Calculated properties

r2SCAN run on Ag3PO4 (Pmn21) finished: maximum polar-mode LO frequency ωLO = 1049 cm⁻¹
r2SCAN run on NiRh2Sn6 (P21/c, No. 14) finished: shortest Ni–Sn bond length = 2.53 Å, shortest Rh–Sn bond length = 2.64 Å